Simulation summary

- TiZrSi₂ [Pmc2₁, no. 26]: MACE-MPA-0 (machine-learned potential) unit cell volume 130.9 Å³, number of atoms in the cell 8, volume per atom 16.36 Å³
- Bi₂Sb₂TeS₅ [Cm, no. 8]: PBE+D3(BJ) unit cell volume 520.0 Å³, number of atoms in the cell 20
- Zn₂SSe [P6₃mc, no. 186]: PBE unit cell volume (8 atoms) 175.0 Å³
- Ca₂Co₂B₂P₄O₁₆(OH)₂·4H₂O [P1̄, no. 2]: r2SCAN+U unit cell volume (Z = 1) 410.3 Å³
- Sr3Al3Si2SbO14 [P321]: HSE06 volume of the unit cell 294.2 Å³, number of formula units Z 1
- Pd3PtNi4Ge2Si2 [I4mm]: r2SCAN+rVV10 volume of the conventional unit cell 310.1 Å³, number of atoms in the cell 24
- CoNiSi₄ [R3̄m, no. 166]: PET-OMat-S (machine-learned potential) conventional cell volume (hexagonal axes) 233.2 Å³, number of formula units Z 3, volume per atom 12.95 Å³
- CuBiO2 [P4mm]: optB88-vdW unit cell volume (4 atoms) 58.23 Å³
- half-Heusler LiInSn: LDA volume of the conventional unit cell 286.8 Å³, number of atoms in the cell 12
- Zn3Ge [Pm-3m]: HSE06 cell volume 65.14 Å³, number of atoms in the cell 4
- γ′-Ni₃Al: rVV10 volume of the conventional unit cell (Z = 1) 46.00 Å³
- NbWS₄ [P2/m, no. 10]: LDA volume of the conventional unit cell 105.5 Å³, number of formula units Z 1
- AgPtF5 [C2/c]: r2SCAN conventional cell volume 422.8 Å³, number of formula units Z 4
- Ga3P2As [Imm2]: PET-OMat-S (machine-learned potential) unit cell volume 261.4 Å³, number of formula units Z 2, volume per atom 21.78 Å³
- AgAuIr₂O₄ [R3̄m, no. 166]: vdW-DF3-opt2 volume of the conventional unit cell (hexagonal axes) 319.0 Å³, number of atoms in the cell 24
- Ge6SiC [P3m1]: HSE06 unit cell volume (8 atoms) 158.0 Å³, volume per atom 19.75 Å³
- ice XIc (H₂O): r2SCAN+rVV10 volume of the conventional unit cell 118.8 Å³, number of atoms in the cell 12, volume per atom 9.900 Å³
- V₄WOs [Cmmm, no. 65]: PET-OMat-S (machine-learned potential) volume of the unit cell (Z = 2) 166.6 Å³
- Sc₂InTe [P6₃/mmc, no. 194]: PBEsol volume of the unit cell (8 atoms) 196.2 Å³
- TaTiSi₄ [F222, no. 22]: MACE-MPA-0 (machine-learned potential) unit cell volume 344.7 Å³, number of atoms in the cell 24, volume per atom 14.36 Å³
- Li₁₂BiSb₃ [Pm3̄m, no. 221]: LDA cell volume (Z = 1) 267.8 Å³
- BaB₂Te₂S₆ [P1̄, no. 2]: r2SCAN+rVV10 unit cell volume (11 atoms) 293.3 Å³, volume per atom 26.66 Å³
- PbMg4S3Se2 [Imm2]: HSE06 unit-cell volume (20 atoms) 527.5 Å³, volume per atom 26.37 Å³
- LuCdAl [P-6m2]: r2SCAN volume of the conventional unit cell (Z = 2) 129.5 Å³, volume per atom 21.59 Å³
- CdSb₂O₄ [P2/m, no. 10]: r2SCAN+D4 volume of the conventional unit cell (14 atoms) 225.3 Å³
- ZnSiSe₃ [R3̄, no. 148]: HSE06 cell volume V (hexagonal axes) 689.7 Å³, number of formula units Z 6
- SrSb [P6₃/mmc, no. 194]: PBEsol cell volume (4 atoms) 144.5 Å³, volume per atom 36.12 Å³
- Ca3RuO5 [Cc]: r2SCAN unit cell volume (36 atoms) 474.1 Å³, volume per atom 13.17 Å³
- IrCu [P4/nmm, no. 129]: PBEsol cell volume V (4 atoms) 51.36 Å³
- In₄As₃Sb [Amm2, no. 38]: vdW-DF-C09 volume of the conventional unit cell 484.6 Å³, number of formula units Z 2
- TiSTe [P3m1, no. 156]: rVV10 volume of the unit cell (Z = 2) 146.2 Å³
- V3B2 [P4/mbm]: r2SCAN volume of the unit cell 98.02 Å³, number of formula units Z 2